DFT results

At the DFT (PBEsol) level, rhombohedral AgIn2BiI6 (space group R3) shows a lowest ω_opt(Γ) (< 0 if imaginary) of 28.21 cm^-1, an average electronic part of the relative permittivity of 8.141 and a n_avg (long-wavelength limit, mean over directions) of 2.853.

At the DFT (PBEsol) level, hexagonal SrZnOTe (space group P6_3mc) ((10-10)-plane biaxial strain: -1.5%) shows a lowest ω_opt(Γ) (< 0 if imaginary) of 44.14 cm^-1, an average electronic part of the relative permittivity of 6.238 and a n_avg (long-wavelength limit, mean over directions) of 2.498.

At the optPBE-vdW level, BaGaAlSe4 (space group P4/nbm) (+1.5% biaxial strain in the (001) plane) shows a lowest ω_opt(Γ) (< 0 if imaginary) of 31.71 cm^-1.

According to PET-OMat-S (machine-learned potential), triclinic ordered In0.5Al0.25Ga0.25Te (space group P1) has a lowest ω_opt(Γ) (< 0 if imaginary) of 14.19 cm^-1.

At the PET-OMat-S (machine-learned potential) level, cubic ScTiMn4 (space group F-43m) ((111)-plane biaxial strain: -1%) shows a lowest ω_opt(Γ) (< 0 if imaginary) of 167.8 cm^-1.

According to DFT (PBEsol), GeSi8C (space group R3m) (+1.5% biaxial strain in the (10-10) plane, other dimensions held) has a lowest ω_opt(Γ) (< 0 if imaginary) of 70.16 cm^-1.

At the DFT (PBEsol) level, TlSe-type In0.5Ga0.5Te (at 2 gigapascals) (remark: doubtful) shows a lowest ω_opt(Γ) (< 0 if imaginary) of 12.97 cm^-1.

At the DFT (PBEsol) level, tetragonal BiSbO4 (space group I4_1/a) shows a lowest ω_opt(Γ) (< 0 if imaginary) of 57.91 cm^-1, an average electronic part of the relative permittivity of 6.076, a n_avg (long-wavelength limit, mean over directions) of 2.465 and a refractive index difference ne − no of -0.030.

At the r2SCAN meta-GGA level, HfFeGa5 (space group P4/mmm) (remark: doubtful) shows a lowest ω_opt(Γ) (< 0 if imaginary) of 99.17 cm^-1.

At the r2SCAN meta-GGA level, tetragonal CdInAlSe4 (space group I-4) shows a lowest ω_opt(Γ) (< 0 if imaginary) of 61.91 cm^-1, a directionally averaged lattice thermal conductivity κL at 300 K of 4.670 W/m-K, a 300 K lattice thermal conductivity (LTC) transverse to the c axis of 4.282 W/m-K, a c-axis lattice thermal conductivity at 300 K of 5.447 W/m-K and a directionally averaged lattice thermal conductivity at 300 K without isotope scattering of 4.743 W/m-K.

At the DFT (PBEsol) level, trigonal PdNi2InSb (space group P3m1) (at 7.5 gigapascals) shows a lowest ω_opt(Γ) (< 0 if imaginary) of 95.53 cm^-1.

According to r2SCAN meta-GGA, LuScN2 (space group C2/m) has a lowest ω_opt(Γ) (< 0 if imaginary) of 108.3 cm^-1.